Calculated properties

| Crystal | Symmetry | Case | Method | Result |
|---|---|---|---|---|
| KMgN | P4/nmm | - | HSE06 | calculated direct band gap 2.60 eV |
| TlSeCN | P4/nmm | - | r²SCAN, of the electrons alone, at long wavelengths | refractive index anisotropy (Δn) 0.558; refractive index n 2.193 |
| HfNiGe | No. 216 | - | GW (G₀W₀@PBE) | calculated direct gap Eg,dir 2.032 eV |
| Sr2CuAsF2 | P63/mmc | - | r2SCAN | total magnetic moment per atom 0.00 μB per atom |
| ZnWO2Cl4 | I-4m2 | - | HSE06 | calculated direct band gap 1.48 eV |
| Rb2CdBr4 | No. 139 | - | r²SCAN+rVV10 | total magnetic moment per atom 0.00 μB per atom |
| BeZrSi | No. 194 | - | HSEsol | calculated Eg 0.00 eV |
| LuAcO3 | No. 74 | - | HSE06 | calculated Eg 5.06 eV |
| Na3Nb3O6(BO3)2 | No. 157 | - | r2SCAN | density 3.60 g/cc; decomposition energy (negative if stable) 53 meV per atom; atomization energy per atom 6.11 eV/atom |
| PtPb | No. 194 | - | PBE | average DOS within approximately ±0.2 eV of the Fermi level 0.526 states/eV per atom; average Fermi velocity 7.402 10⁵ m/s |
| Be8P2Se5 | No. 137 | - | HSE06 | calculated direct band gap 1.72 eV |
| InGaN2 | No. 160 | +1% uniaxial strain along [0001] | PBEsol | Debye temperature derived from elastic moduli 458.2 K |